Calculated properties

We ran r²SCAN on Sr3Ni2Cu2As4 in P-3m1 and found that its mean Bader charge (Sr) is 1.40 e, its mean Bader charge (Ni) is 0.06 e, its mean Bader charge (Cu) is -0.16 e and its mean Bader charge (As) is -1.00 e.
We ran r²SCAN+U on strontium titanium niobium oxide (Sr2TiNbO6) in C2/m, monoclinic and found that its field gradient Vzz (Sr) is -1.18 ×10²¹ V/m², its field gradient's asymmetry (Sr) is 0.44, its quadrupole coupling size (Sr) is 8.71 MHz, its highest NQR line (Sr) is 1.43 MHz, its field gradient Vzz (Ti) is -0.10 ×10²¹ V/m² and its field gradient's asymmetry (Ti) is 0.56.
When barium magnesium phosphide (Ba2MgP2) in Cmc2_1, orthorhombic (for T = 600 K) is calculated with r²SCAN+rVV10, the lattice thermal conductivity (a) is 2.0 W/(m K), the lattice thermal conductivity (b) is 0.90 W/(m K) and the lattice thermal conductivity (c) is 1.2 W/(m K).
We ran r²SCAN+rVV10 on BaRh4Bi12 in Im-3 and found that its electrons per atom (filled shells, Ba 5p) is 6.0, its band centre from the Fermi level (filled shells, Ba 5p) is -14.53 eV, its electrons per atom (filled shells, Rh 4d) is 8.4, its band centre from the Fermi level (filled shells, Rh 4d) is -2.78 eV, its electrons per atom (filled shells, Bi 6s) is 1.8 and its band centre from the Fermi level (filled shells, Bi 6s) is -11.23 eV.
When intermetallic LaYInAl in F-43m, cubic is calculated with r²SCAN, the formation energy is -0.5 eV/atom.
We ran r²SCAN on amorphous Ge10S74Te11Se5 (remark: a learned potential made the glass) and found that its static dielectric constant is 7.131.
We ran r²SCAN+rVV10 on Ba2CaLaSe4 in P2/m and found that its interband ε2 (0.5 eV) is 0.24, its interband ε2 (0.75 eV) is 1.7, its interband ε2 (1 eV) is 0.59, its interband ε2 (1.25 eV) is 0.40, its interband ε2 (1.5 eV) is 0.78 and its interband ε2 (2 eV) is 0.43.
We ran r²SCAN+rVV10 with HSE06 band edges on germanium-site gallium (GaGe) in β-germanium disulfide (Wyck. 4e, frac. coords 0.17 0.69 0.78, defect's lowest-energy growth limit) and found that its formation energy with Fermi level at valence band top (charge +1) is 1.08 eV, its formation energy with Fermi level at valence band top (charge 0) is 1.11 eV and its formation energy with Fermi level at valence band top (charge -1) is 2.13 eV.
We ran r²SCAN+rVV10 on Ag2AlCl6 in C2/c and found that its nearest neighbours (Al–Cl) is 2.14 Å and its nearest neighbours (Ag–Cl) is 2.53 Å.
When ordered Sr0.5Ca1.5Sn in Pmc2_1, orthorhombic is calculated with r²SCAN+SOC (remark: The undoped crystal's own electrons and holes change the coefficient by 10 μV/K or more up to 10¹⁸ per cm³ at 600 K and up to 10¹⁹ at 900 K, and the second set's often at heavier doping and lower temperature too. Those values, of which some even have their sign reversed, hang on the gap, and on giving electrons and holes the same relaxation time. r2SCAN usually makes a gap too narrow. HSE06 gives these bands a gap of 0.57 eV), the undoped conductivity over relaxation time (a, 300 K) is 0.00023 ×10¹⁸ per Ω m s, the undoped conductivity over relaxation time (a, 600 K) is 0.062 ×10¹⁸ per Ω m s, the undoped conductivity over relaxation time (a, 900 K) is 0.51 ×10¹⁸ per Ω m s, the undoped conductivity over relaxation time (b, 300 K) is 5.6e-05 ×10¹⁸ per Ω m s, the undoped conductivity over relaxation time (b, 600 K) is 0.020 ×10¹⁸ per Ω m s and the undoped conductivity over relaxation time (b, 900 K) is 0.19 ×10¹⁸ per Ω m s.
When spinel magnesium thioaluminate (temperature: 300) is calculated with Boltzmann equation in r²SCAN+rVV10, the mean lattice thermal conductivity in r2SCAN with dispersion forces at 300 K is 11.1 W/(m K), the lattice thermal conductivity in its worst direction at 300 K by the Boltzmann equation in r2SCAN is 11.14 W/(m K), the ratio of the best direction's lattice thermal conductivity to the worst's at 300 K by the Boltzmann equation in r2SCAN is 1.00, the mean width of the phonons, as a share of their frequency, at 300 K by the Boltzmann equation in r2SCAN is 1.33 % and the share of the lattice thermal conductivity that is tunnelling between modes at 300 K by the Boltzmann equation in r2SCAN is 5.79 %.
When BiGaO3/LaGaO3 on LSAT(001) is calculated with a dielectric-dependent hybrid+SOC, the hole barrier from the first layer into the second is 1.21 eV, the theoretical first layer's gap is 3.34 eV and the theoretical second layer's gap is 5.97 eV.
When C10H13CuN3O7 in P-1, triclinic is calculated with r²SCAN+rVV10, the electron density of states mass is 21 m_e, the effective density of conduction states at 300 K is 2.4e+21 per cm³, the distance to the next conduction band of its spin is 0.00 eV, the distance to the conduction bottom of the other spin is 0.89 eV, the hole density of states mass is 19 m_e and the effective density of valence states at 300 K is 2e+21 per cm³.
We ran r²SCAN on CdGeTeO6 in P312 and found that its highest vibration at Γ, without the longitudinal shift is 716 cm⁻¹, its strongest Raman line between 120 and 400 cm⁻¹ is 257 cm⁻¹, its scattering efficiency of the strongest Raman line between 120 and 400 cm⁻¹ is 25.1 10⁻⁹ per cm and steradian, its share of the strongest Raman line between 120 and 400 cm⁻¹ in the spectrum's area is 5 % and its scattering efficiency of all the Raman lines between 120 and 400 cm⁻¹, longitudinal ones aside is 43.8 10⁻⁹ per cm and steradian.
We ran r²SCAN on intermetallic SrRhZn2 in Cmcm, orthorhombic and found that its width of hyperbolic range is 0.00 eV and its mean interband ε2 from 800 to 2500 nm is 28.
When intermetallic BaCaPb in Pnma, orthorhombic is calculated with r²SCAN, the shear modulus is 19 GPa and the Young's modulus is 46 GPa.